Simulation summary

We ran r2SCAN+U+rVV10 on Cu2SbCl6 (C2) and found that its saturation magnetization is 0.053 T.
We ran G0W0 from r2SCAN on FeSi2 (Cmce) (start: r²SCAN) and found that its minimum direct gap from r²SCAN-based G₀W₀ is 1.20 eV and its energy difference between the lowest direct and fundamental quasiparticle gaps (G₀W₀, r²SCAN starting point) is 0.01 eV. As measured, it has a smallest direct gap of 0.85 eV (beta, optical).